Ba₂OTe (P4/nmm) was studied in HSE06 hybrid DFT, where its unit-cell volume (8 atoms) equals 257.0 Å³.
Within r2SCAN meta-GGA, Li4OsO5 (I4/m) is found to have a unit-cell volume of 171.2 Å³ and a number of atoms in the cell of 20.
α-SnO (P4/nmm) was studied in DFT-LDA, where its unit-cell volume equals 67.29 Å³ and its number of atoms in the cell equals 4.
LaPd3Si (P4mm) was studied in vdW-DF3-opt1, where its unit-cell volume equals 92.65 Å³ and its number of formula units Z equals 1.
Within DFT (PBEsol), FeV₂ (P3̄m1) is found to have a unit-cell volume of 35.18 Å³ and a number of atoms in the cell of 3.
Pb₃P₂O₈ (Cm) was studied in r²SCAN+rVV10, where its unit-cell volume equals 347.6 Å³, its number of atoms in the cell equals 26 and its volume per atom equals 13.37 Å³.
Within DFT (PBEsol), YWN3 (Ama2) is found to have a unit-cell volume (20 atoms) of 291.2 Å³ and a volume per atom of 14.56 Å³.
CaAs (P6̄2m) was studied in r²SCAN+rVV10, where its unit-cell volume equals 312.5 Å³, its number of formula units Z equals 6 and its volume per atom equals 26.04 Å³.
Within HSE06 hybrid DFT, Al₄Ga₂As₃Sb₃ (P3m1) is found to have a unit-cell volume (Z = 1) of 312.7 Å³.
Within DFT (PBEsol), ordered CaSn₂Se₀.₅S₂.₅ (Cmmm) is found to have a unit-cell volume (24 atoms) of 572.9 Å³.
GeSi₄C₄Sn (I4̄) was studied in HSE06 hybrid DFT, where its unit-cell volume equals 260.4 Å³ and its number of formula units Z equals 2.
Within DFT (PBEsol), GaSrGeH (P3m1) is found to have a unit-cell volume (Z = 1) of 74.14 Å³.
Within DFT (PBEsol), SrTaN2 (R-3m) is found to have a unit-cell volume (hexagonal axes) of 154.8 Å³ and a number of formula units Z of 3.
Y2GeO5 (C2/c) was studied in r2SCAN meta-GGA, where its unit-cell volume (Z = 8) equals 903.7 Å³ and its volume per atom equals 14.12 Å³.
Within DFT (PBEsol), La3YRu4Pb4Si4 (Cm) is found to have a unit-cell volume of 689.1 Å³, a number of formula units Z of 2 and a volume per atom of 21.53 Å³.
MgPd2Ga (I4/mmm) was studied in r2SCAN meta-GGA, where its unit-cell volume (Z = 4) equals 238.2 Å³.
SnPb5S2Se4 (C2/m) was studied in DFT (PBEsol), where its unit-cell volume equals 651.6 Å³, its number of atoms in the cell equals 24 and its volume per atom equals 27.15 Å³.
BaDy2O4 (Pnma) was studied in r²SCAN+rVV10, where its unit-cell volume (Z = 4) equals 430.1 Å³.
Within r2SCAN meta-GGA, pseudo-scheelite ReCsO₄ is found to have a unit-cell volume (Z = 4) of 493.4 Å³ and a volume per atom of 20.56 Å³.
Within DFT (PBEsol), Bi₂InZr₂Hf₄ (Amm2) is found to have a unit-cell volume of 404.8 Å³, a number of atoms in the cell of 18 and a volume per atom of 22.49 Å³.
Ni2In (Fd-3m) was studied in PET-OMat-S (machine-learned potential), where its unit-cell volume (Z = 8) equals 335.9 Å³ and its volume per atom equals 14.00 Å³.
CuMn₂Si (P4/mmm) was studied in PET-OMat-S (machine-learned potential), where its unit-cell volume equals 48.01 Å³, its number of atoms in the cell equals 4 and its volume per atom equals 12.00 Å³.
In₂O₃ (P3̄m1) was studied in PBE+D3(BJ), where its unit-cell volume equals 62.91 Å³ and its number of formula units Z equals 1.
Within HSE06 hybrid DFT, Ag₂Cu₃Ni (P3̄m1) is found to have a unit-cell volume of 82.75 Å³ and a number of formula units Z of 1.
Within DFT (PBEsol), InCoFeHf (F4̄3m) is found to have a unit-cell volume (16 atoms) of 230.9 Å³ and a volume per atom of 14.43 Å³.
Within PET-OMat-S (machine-learned potential), Rh4NiCu5 (P3m1) is found to have a unit-cell volume of 128.7 Å³ and a number of atoms in the cell of 10.
Within r2SCAN meta-GGA, YRh3O6 (C2/m) is found to have a unit-cell volume of 248.0 Å³ and a number of atoms in the cell of 20.
Within PET-OMat-S (machine-learned potential), SnGe₂Te₃ (Immm) is found to have a unit-cell volume of 348.0 Å³ and a number of atoms in the cell of 12.
Li4AlSbO6 (C2) was studied in r2SCAN meta-GGA, where its unit-cell volume equals 212.9 Å³ and its number of formula units Z equals 2.
Np₂H₂I₃Cl (P3m1) was studied in r²SCAN+rVV10, where its unit-cell volume equals 210.7 Å³ and its number of formula units Z equals 1.
TiWS₂Se₂ (P6̄m2) was studied in rVV10, where its unit-cell volume equals 123.2 Å³ and its number of formula units Z equals 1.
Ga₃Ir₂RhZr₃ (P6̄2m) was studied in r2SCAN meta-GGA, where its unit-cell volume (Z = 1) equals 153.5 Å³.